* Fr3H2Cl (P-3m1): r²SCAN+rVV10 energy above hull 22 meV/atom, density 5.35 g/cm³, formation energy with spin-orbit coupling -0.888 eV/atom
* BaPtIn2Ge (I4mm): DFT-r2SCAN (remark: metallic, and in good metals electrons carry most of the heat) bulk over shear modulus 2.20, longitudinal sound speed 3.55 km/s, transverse sound speed 1.89 km/s, mean sound speed 2.11 km/s, Debye temperature 215 K, minimum lattice thermal conductivity 0.48 W/(m K)
* HgH2F3 (P21/m): r²SCAN+rVV10 absorption of a small sphere in water (400 to 700 nm) 18 μm²/μm³, absorption of a small sphere in water (700 to 1350 nm) 7.8 μm²/μm³
* Li2NpPuBr8 (P-1): r²SCAN+rVV10 electron density of states mass 10 m_e, effective density of conduction states at 300 K 8.1e+20 per cm³, distance to the next conduction band of its spin 0.00 eV, distance to the conduction bottom of the other spin 1.68 eV, hole mass 13 m_e, hole density of states mass 5.3 m_e
* Cs2MgH4 (I4/mmm), -1.2% biaxial strain parallel to (100): DFT-HSE06 calculated smallest direct gap 4.245 eV
* Y4Bi3As (Cmmm): r²SCAN+rVV10 wavelength (dip in reflectance) 500 nm, reflectance (dip in reflectance) 36 %
* rock-salt InN (Fm-3m), on the lattice of HfN: DFT-r2SCAN transverse speed of sound in a polycrystal 3.951 km/s, elastic Debye temperature 581.2 K [experiment: unstrained InN (P63mc): Debye temperature = 660 K (calorimetric, fit over narrow temperature range, heat capacity Debye fit)]
* Ta2Pb (I4/mmm): RPA@r²SCAN energy of formation 0.23 eV per atom
* Mn2C (I4/mcm): r²SCAN+SOC net moment 1.70 μB per atom
* Ag3ZnO2 (P31m): DFT-r2SCAN energy of formation -0.58 eV per atom
* V3N2 (R-3c): DFT-r2SCAN highest phonon frequency 656 cm-1, mean phonon frequency 392 cm-1, Debye temperature of the mean phonon frequency 753 K, widest phonon gap 161 cm-1, zero point energy 73.0 meV/atom, isochoric specific heat at 298 K 0.507 J/(g K)
* Ca2IrO4 (I41/acd): DFT-r2SCAN energy of formation -2.21 eV per atom
* defect chalcopyrite ZnAl2Te4: r²SCAN shifted to the HSE06 gap + spin-orbit coupling refractive index at long wavelengths 2.71, electronic permittivity 7.37, refractive index at 589 nm 2.99, birefringence at long wavelengths 0.003, birefringence at 589 nm 0.011, onset of direct absorption at 1 per μm 2.45 eV
* Ba3SnO4 (Pmm2): DFT-r2SCAN calculated smallest direct gap 1.377 eV
* ZnF2(101) (P42/mnm)/ZnPtF6(01-12) (R-3) interface: r²SCAN+rVV10 with HSE06 band edges valence offset (film less substrate) -0.763 eV, conduction offset (film less substrate) 1.12 eV
* Pb2Ac2O7 (Fd-3m), (1 1 0) facet: r²SCAN+rVV10 surface energy 1.45 J/m²
* Ca2Nb2SnGe (Cmcm): DFT-PBEsol density of states within about 0.4 eV of the Fermi level 0.629 states/eV per atom
* HfCu2P2 (P-3m1): PBEsol + spin-orbit coupling plasma energy 2.9 eV, root mean square Fermi speed 0.63 ×10⁶ m/s, coupling weighted logarithmic mean phonon energy 19 meV, coupling weighted root mean square phonon energy 26 meV, lambda times mean square phonon energy 90 meV², phonon energy below which half of lambda lies 16 meV
* ScInIrO6 (P-31c): DFT-r2SCAN sizes of spin moments (with spin-orbit coupling, Ir) 1.00 μB, sizes of spin moments (with spin-orbit coupling, O) 0.16 μB
* Bi8Te9 (R-3m): DFT-HSE06 calculated band gap with spin-orbit coupling 0.00 eV
* Ba2FeO3F (P4/nmm), 600 K: r²SCAN+U median speed (heat carriers along the worst direction) 2.0 km/s, median lifetime (heat carriers along the worst direction) 10 ps
* Sr2CuPtO6 (R-3): DFT-r2SCAN calculated band gap 0.00 eV
* RbMg4P2Bi (P4/mmm): DFT-r2SCAN volume 27.4 Å³ per atom
* ordered zinc blende InGaAs2, Li_{i} diffusion, +1 charge state: RPA+ on r²SCAN's orbitals migration barrier (within the (0 0 1) plane) 0.53 eV